PET-MAD-S 1.6+D3(BJ) (machine-learned potential) gives Mg8SeSTe6 [Pm, #6] a volume of the conventional unit cell of 489.6 Å³ and a number of atoms in the cell of 16.
hybrid DFT (HSE06) predicts that TaNbC2 [R3m] has a unit-cell volume (hexagonal axes, 12 atoms) of 134.8 Å³ and a volume per atom of 11.24 Å³.
PET-OMAD-S (machine-learned potential) gives Cs3LaBr6 [Fm-3m] a volume of the conventional unit cell of 1934 Å³, a number of formula units Z of 4 and a volume per atom of 48.36 Å³.
DFT-PBEsol predicts that HfAgBaNaS4 [I-4, #82] has a unit cell volume (Z = 2) of 399.8 Å³.
DFT-PBEsol predicts that Zr2AlKO6 [Amm2, #38] has a volume of the conventional unit cell (Z = 2) of 360.1 Å³.
DFT (r2SCAN) gives Pb16MgZn3Ti4Nb8O48 [Cm] a volume of the unit cell of 2162 Å³ and a number of formula units Z of 2.
DFT (r2SCAN) predicts that HfSc2N3 [I4/mmm, #139] has a unit cell volume (12 atoms) of 136.8 Å³.
DFT (r2SCAN) gives Pb8S3Se5 [P2/m, #10] a unit-cell volume of 454.8 Å³, a number of formula units Z of 1 and a volume per atom of 28.43 Å³.
DFT (r2SCAN) gives Zr8CuN8S5 [P3m1, #156] a unit cell volume of 653.4 Å³ and a number of atoms in the cell of 44.
EAM (force field) predicts that Cu10Ni5Co [Cmmm, #65] has a unit cell volume (Z = 2) of 367.6 Å³.
DFT (r2SCAN) gives potassium sodium niobate [Pm, #6] a unit cell volume (10 atoms) of 127.3 Å³.
HISS gives NiIrSr [Imma, #74] a unit cell volume (12 atoms) of 212.2 Å³ and a volume per atom of 17.69 Å³.
AM05 gives Rb2Sb2STe2Se [P1, #1] a unit-cell volume of 318.6 Å³ and a number of formula units Z of 1.
DFT-PBE gives ZrSrO2Te [P4/mmm, #123] a unit cell volume (Z = 1) of 108.8 Å³.
DFT (r2SCAN) gives Sn5GaCo3 [C2/m, #12] a unit-cell volume (Z = 4) of 740.9 Å³ and a volume per atom of 20.58 Å³.
DFT (r2SCAN) gives CoMnSb [Fm-3m, #225] a unit cell volume of 1591 Å³ and a number of formula units Z of 32.